Sn2Sb2Te5 (space group P-3m1, trigonal) by DFT-LDA => volume of the unit cell 279.4 Å³, number of formula units Z 1
Mg2TiPd3 intermetallic (space group P4/mmm, tetragonal) by r2SCAN meta-GGA => volume of the unit cell 95.46 Å³, number of atoms in the cell 6
La2Y intermetallic (space group Cmcm, orthorhombic) by DFT (PBEsol) => volume of the unit cell 790.3 Å³, number of atoms in the cell 24
Mo2SiO5 (space group P2_1/c, monoclinic) by r2SCAN meta-GGA => volume of the unit cell 334.1 Å³, number of formula units Z 4
Sn2Ge3Pb7 (space group P3m1) by DFT (PBEsol) => volume of the unit cell 416.3 Å³, number of formula units Z 1
LiNi2Be intermetallic (space group Fm-3m, cubic) by DFT (PBEsol) => volume of the unit cell 148.2 Å³, number of atoms in the cell 16
Ir7Ge3Si (space group P-6m2, hexagonal) by r²SCAN+D3(BJ)-ATM => volume of the unit cell (Z = 1) 166.6 Å³
CaDyV2O6 (calcium dysprosium vanadium oxide) (space group P2_1, monoclinic) by r²SCAN+U => volume of the unit cell (Z = 2) 219.8 Å³
marcasite FeTe2 (space group Pnnm) by DFT-LDA => volume of the unit cell 122.9 Å³, number of formula units Z 2
Mg2Fe2SnSb (magnesium iron tin antimonide) (space group Pnma, orthorhombic) by DFT (PBE) => volume of the unit cell 456.2 Å³, number of atoms in the cell 24
Li2SbNbO6 (space group R-3, rhombohedral) by DFT (PBEsol) => volume of the unit cell (hexagonal axes, 30 atoms) 315.1 Å³, volume per atom 10.50 Å³
RhPb (space group P6/mmm) by r²SCAN+rVV10 => volume of the unit cell (6 atoms) 124.0 Å³
B5NAs4 (space group Imm2, orthorhombic) by PET-OMat-S (machine-learned potential) => volume of the unit cell (20 atoms) 244.4 Å³
Bi3InO6 (bismuth indium oxide) (space group R-3, rhombohedral) by r2SCAN meta-GGA => volume of the unit cell (hexagonal axes) 993.0 Å³, number of formula units Z 6
BN (space group P-6m2) by rev-vdW-DF2 => volume of the unit cell (4 atoms) 35.36 Å³
Ag2ZnSiS2Se2 (space group Fmm2, orthorhombic) by r²SCAN-L => volume of the unit cell (32 atoms) 723.5 Å³, volume per atom 22.61 Å³
MgPtCuIn intermetallic (space group F-43m, cubic) by rSCAN => volume of the unit cell (16 atoms) 260.1 Å³, volume per atom 16.26 Å³
Pb2BeSi2O7 (space group P-42_1m, tetragonal) by r2SCAN meta-GGA => volume of the unit cell 311.5 Å³, number of atoms in the cell 24
MoTcCH (space group P3m1, trigonal) by r2SCAN meta-GGA => volume of the unit cell 37.52 Å³, number of formula units Z 1
PdFeOTe (space group P4/nmm, tetragonal) by mBEEF (remark: doubtful: it relaxed to a cell whose proportions differ from the given one's by over 8%) => volume of the unit cell 137.0 Å³, number of atoms in the cell 8
Mn3Ir intermetallic (space group P6_3/mmc, hexagonal) by r2SCAN meta-GGA => volume of the unit cell 113.0 Å³, number of formula units Z 2
RbKNaAs (rubidium potassium sodium arsenide) (space group P6_3mc, hexagonal) by r2SCAN meta-GGA => volume of the unit cell 273.5 Å³, number of formula units Z 2
PdAg2CuIn2 intermetallic (space group P3m1, trigonal) by r2SCAN meta-GGA => volume of the unit cell (6 atoms) 103.6 Å³
Sn3SiO5 (space group P2_1, monoclinic) by r²SCAN+rVV10 => volume of the unit cell 290.0 Å³, number of atoms in the cell 18